When the point defect La_Sr in Ba₃Sr₃Sb₂N₂ (P6₃/mmc, hexagonal) (growth conditions giving the lowest defect formation energy) is calculated with r2SCAN+rVV10 with HSE06 band edges (remark: further charges may be stable), the formation energy with Fermi level in mid gap is 0.02 eV.
When the point defect Hᵢ in chalcopyrite BeSiN₂ (growth conditions giving the lowest defect formation energy) is calculated with r2SCAN with HSE06 band edges, the formation energy with Fermi level in mid gap is 1.98 eV.
When interstitial H in Sr7Zr(BO3)6 (R-3) (in the growth that favours it most) is calculated with r2SCAN with HSE06 band edges, the formation energy with Fermi level in mid gap is 1.35 eV.
We ran r2SCAN with HSE06 band edges on the point defect Vac_S in MgZnSeS (P3m1, trigonal) (growth conditions giving the lowest defect formation energy) (remark: further charges may be stable) and found that its formation energy with Fermi level in mid gap is 0.94 eV.
We ran r2SCAN with HSE06 band edges on the point defect Fe_Mg in MgZnS₂ (Pmc2₁, orthorhombic) (growth conditions giving the lowest defect formation energy) and found that its formation energy with Fermi level in mid gap is 0.23 eV.
When F on S's site in IrPS (P213) (in the growth that favours it most) is calculated with r2SCAN with HSE06 band edges, the formation energy with Fermi level in mid gap is 1.91 eV.
When Te vacancy in Cu3Ga3Te4Se2 (C2) (site 4c at 0.17 0.26 0.17, in the growth that favours it most) is calculated with r2SCAN+rVV10 with HSE06 band edges (remark: further charges may be stable), the formation energy with Fermi level in mid gap is 2.19 eV.
When the point defect As_P in BaAu₂P₄ (Fddd, orthorhombic) (growth conditions giving the lowest defect formation energy) is calculated with r2SCAN with HSE06 band edges, the formation energy with Fermi level in mid gap is 0.09 eV.
When the point defect Se_Zn in Zn₂SeS (R3m, rhombohedral) (3a site (0, 0, 0), most favorable growth conditions for the defect) is calculated with r2SCAN with HSE06 band edges (remark: further charges may be stable), the formation energy with Fermi level in mid gap is 2.08 eV.
When interstitial Te in MgGeTe2 (R-3m) (in the growth that favours it most) is calculated with r2SCAN+rVV10 with HSE06 band edges (remark: further charges may be stable), the formation energy with Fermi level in mid gap is 2.03 eV.
When the point defect Vac_Cl in Ba(NO₃)Cl (Pnma, orthorhombic) (equilibrated with the crystal's decomposition phases) is calculated with r2SCAN with HSE06 band edges, the formation energy with Fermi level in mid gap is 0.08 eV.
When the point defect Vac_Mg in Mg₂ZnSe₂S (Cmc2₁, orthorhombic) (growth conditions giving the lowest defect formation energy) is calculated with r2SCAN with HSE06 band edges, the formation energy with Fermi level in mid gap is 1.57 eV.
When Er on Sr's site in SrBi2O6 (P-31m) (in equilibrium with the phases into which the crystal would decompose) is calculated with r2SCAN with HSE06 band edges (remark: further charges may be stable), the formation energy with Fermi level in mid gap is 0.24 eV.
We ran r2SCAN with HSE06 band edges on the point defect Hᵢ in NaErO₂ (C2/c, monoclinic) (growth conditions giving the lowest defect formation energy) and found that its formation energy with Fermi level in mid gap is 1.25 eV.
We ran r2SCAN with HSE06 band edges on the point defect Li_Be in BeCN₂ (I-42d, tetragonal) (equilibrated with the crystal's decomposition phases) (remark: further charges may be stable) and found that its formation energy with Fermi level in mid gap is 0.28 eV.
We ran r2SCAN+rVV10 with HSE06 band edges on the point defect P_S in BaS₃ (P-42₁m, tetragonal) (2c site (0, 0.5, 0.21), most favorable growth conditions for this defect) and found that its formation energy with Fermi level in mid gap is 1.85 eV.